Computed values

Formula	Symmetry	Case	Functional	Remark	Electronic thermal conductivity LσT at room temperature (Wiedemann–Franz) [W/m-K]	κL [W/m-K]	kL (no isotope scattering) [W/m-K]	Lattice thermal conductivity κL for 100 nm grains [W/m-K]	Thermal diffusivity of the lattice [mm²/s]	Heat capacity at constant volume (Cv) [MJ/(m³ K)]	Heat-capacity-weighted anharmonic linewidth-to-frequency ratio in percent
MnP-type zirconium monotelluride	Pnma, orthorhombic	at a temperature of 300 K	r2SCAN	metallic, and in good metals electrons carry most of the heat; the lattice part leaves out scattering by electrons, so may be too high	9.1	7.1	7.4	4.9	4.4	1.60	0.72